DFT results

Compound  Symmetry  Case  Theory  Remark  Result
GaAl4N5  I4/m  (110) surface, 9.1 Å film  r2SCAN+D4  -  surface electron affinity 2.46 eV
Hg4PbF10  I4/m  -  HSE  -  computed bandgap energy 2.91 eV
Zn3AuLa3  Imm2  -  r²SCAN  -  CIE 1976 lightness 84; colour parameter a* -1; CIE b* 8; chroma C* 8
AgZr2N  Cmcm  -  r²SCAN  -  real relative permittivity (n² − k²) at 633 nm -2.9; imaginary dielectric function ε2(633 nm) 18
silicon (001)/ditantalum silicide interface, with W segregation  -  -  r2SCAN with HSE06 band edges  this method failed its lab check  ΦBn 0.41 eV; ΦBp 0.71 eV
Co9Hf2La  R-3m  -  r2SCAN + spin-orbit coupling  -  magnetic hardness parameter κ 1.44; theoretical maximum energy product 132 kJ/m³; spin magnetization 0.81 T
melt-quenched amorphous Zn0.78Ga0.12Al0.1Ox  -  -  r2SCAN+rVV10  a learned potential made the glass  harmonic heat capacity at 100 K 0.239 J/(g K); harmonic heat capacity at 150 K 0.339 J/(g K); harmonic heat capacity at 200 K 0.416 J/(g K); harmonic heat capacity at 250 K 0.472 J/(g K); harmonic heat capacity at 300 K 0.513 J/(g K); harmonic heat capacity at 400 K 0.565 J/(g K)
La6Si2C  P2_1/c  -  r²SCAN  -  plasma frequency 1.13 eV; square root of the mean-square Fermi velocity 1.62 ×10⁵ m/s; λ × ρ0 68.0 ×10⁻¹⁶ Ω m²; lowest plasma frequency ωp 1.02 eV; max. plasma freq. 1.20 eV; resistivity × MFP along the best axis 63.1 ×10⁻¹⁶ Ω m²
Ca2BrClF2  P4mm  -  HSE  -  computed minimum direct band gap 6.79 eV; computed band gap with SOC 6.62 eV; computed lowest direct energy gap with spin–orbit effects 6.62 eV
Ba4Cr2NbS9  P321  -  r²SCAN  -  NV (300 K) 6.2e+19 cm⁻³; separation of the two highest valence bands in the VBM spin channel 0.00 eV; splitting between the highest spin-up and highest spin-down valence states 0.08 eV
ZnCN2 (zinc cyanamide)  I-42d  -  r2SCAN+rVV10  -  highest AO figure of merit for longitudinal acoustic waves 3.43 10⁻¹⁵ s³/kg; maximum n⁷p²/(ρv) for Brillouin scattering 174 10⁻⁹ m² s/kg; pressure coefficient of the mean refractive index 8.89 10⁻³ per GPa; stress-optical constant C_max 17.19 per TPa
Hf4Ti3  P63/m  -  r²SCAN  -  unscreened Drude plasma frequency ħω_p 2.77 eV; minimum unscreened plasma energy over polarizations 2.47 eV; lowest plasmon energy ħω_pl 9.66 eV; solar absorptance of an opaque sample 41 %; fraction of daylight transmitted by a 10-nm-thick film 18 %; hyperbolic bandwidth 0.00 eV
PtNbTa6  Amm2  -  r²SCAN  -  density of states at the Fermi energy 0.81 per eV per atom
C2H12Cl4N4O2OsS2  P-4  -  r2SCAN+rVV10  -  Os 5d orbital occupancy per atom 6.3; band center ε_5d − E_VBM of occupied Os states -2.84 eV; C 2p orbital occupancy per atom 1.9; band center ε_2p − E_VBM of occupied C states -6.51 eV; O 2p orbital occupancy per atom 5.0; band center ε_2p − E_VBM of occupied O states -4.64 eV
SrAu2GeSe2S2  C2  -  r2SCAN and r2SCAN+rVV10  -  refractive index nb (E ∥ b) 2.417; refractive index n for polarisation along θ = 60° from z, φ = 0° from x 2.590; refractive index n for polarisation along θ = 30° from z, φ = 180° from x 2.780
Bi4InSr2  P-4m2  -  r2SCAN+rVV10  -  R(450 nm) 47 %; R(550 nm) 36 %; R(633 nm) 30 %; R(650 nm) 32 %
CaMg5(CO3)(PO4)3(OH)  P-1  -  r2SCAN+rVV10  -  effective electron mass at 15° to the ab-plane normal 0.52 m_0; electron m* at 24° relative to [110] 0.56 m_0; electron m* at 16° relative to [1−10] 0.60 m_0
VCoS3  P2_1/m  -  r2SCAN+rVV10  -  shear modulus of elasticity 58.4 GPa; modulus of elasticity 141 GPa; transverse contraction ratio 0.21; density ρ 4.43 g/cm³; B 77.4 GPa; universal anisotropic index 0.53
HgBa3Na2Po2Te2  P4/nmm  -  r2SCAN+rVV10  -  ΔEf -1.45 eV per atom
PdNiFe  C2/m  -  r²SCAN  -  Fe 3d partial density of states at the Fermi level per eV per Fe atom 0.60; Ni 3d partial density of states at the Fermi level per eV per Ni atom 0.63; Pd 4d partial density of states at the Fermi level per eV per Pd atom 0.24
CuAg2GeTe4  I-4  -  r2SCAN+rVV10  -  real relative permittivity (n² − k²) at 633 nm 3.8; imaginary dielectric function ε2(633 nm) 5.3
C6H12ClNO2  P2_1  -  r2SCAN + spin-orbit coupling  -  spin-orbit-induced spin splitting in the valence band 5 meV; spin splitting ΔCB 0.00 meV
La4SiBiTe2  P2/m  -  r2SCAN+rVV10  -  occupied Te 5p band center relative to the Fermi level -3.59 eV
InGaSb2 (100) [P-4m2] [zincblende (110)]/HgCdTe2 (112) [P-4m2] [zincblende (110)] heterointerface, coincidence cell 4  -  -  r2SCAN+rVV10 with dielectric-dependent hybrid r2SCAN band edges  not checked against measurements  VBO (InGaSb2 − HgCdTe2) 0.48 eV; CBO (InGaSb2 − HgCdTe2) 0.03 eV
La2In5Ga  Amm2  -  r²SCAN  -  second-order elastic constant C44 26.6 GPa; second-order elastic constant C55 44.2 GPa; second-order elastic constant C66 41.3 GPa
Mn3CoO8  P6_3mc  -  r2SCAN+U  -  electric field gradient Vzz at Co 14.1 ×10²¹ V/m²; (Vxx − Vyy)/Vzz at the Co site 0.00; magnitude of CQ(Co) 144 MHz; Co NQR frequency ν_NQR (highest line) 30.8 MHz; electric field gradient Vzz at Mn -1.58 ×10²¹ V/m²; (Vxx − Vyy)/Vzz at the Mn site 0.99
Pd8Ca3Ba  P3m1  -  r²SCAN  -  CIE 1976 lightness 77; colour parameter a* -1; CIE b* 1; chroma C* 1
laitakarite (Bi4Se3)  -  at 300 K  r2SCAN+rVV10  -  median group velocity vg of the heat carriers in the most thermally resistive direction 0.84 km/s; median phonon lifetime (heat-carrying modes, minimum-κ direction) 27 ps
BaSrSiSe4  P21/m  -  r2SCAN+rVV10 and r2SCAN  -  Raman shift of the strongest line 234 cm⁻¹; percentage contribution of the strongest mode to the total integrated Raman intensity 42; Raman efficiency dS/dΩ of the most intense line 750 ×10⁻⁹ per cm per sr; Raman scattering efficiency integrated over the whole spectrum 1800 ×10⁻⁹ per cm per sr; average electronic dielectric constant 5.11
Rb2NaGaSb2  Ibam  -  r2SCAN+rVV10  -  dE_g/dP -3.2 meV/GPa; computed band gap volume deformation potential 0.06 eV; computed direct-gap volume deformation potential aV -0.26 eV; B 20.3 GPa
InIBr2  P-1  -  r2SCAN+rVV10  -  average QTAIM charge of In 1.42 e; average QTAIM charge of I -0.37 e; average QTAIM charge of Br -0.53 e
amorphous Zr50La30Hf20 oxide  -  -  r2SCAN+rVV10  a learned potential made the glass; this method failed its lab check; its conductivities tend to be low  100 K thermal conductivity by the Allen-Feldman (AF) method 0.429 W m⁻¹ K⁻¹; 150 K thermal conductivity by the Allen-Feldman (AF) method 0.595 W m⁻¹ K⁻¹; 200 K thermal conductivity by the Allen-Feldman (AF) method 0.712 W m⁻¹ K⁻¹; 250 K thermal conductivity by the Allen-Feldman (AF) method 0.792 W m⁻¹ K⁻¹; 400 K thermal conductivity by the Allen-Feldman (AF) method 0.915 W m⁻¹ K⁻¹; 500 K thermal conductivity by the Allen-Feldman (AF) method 0.951 W m⁻¹ K⁻¹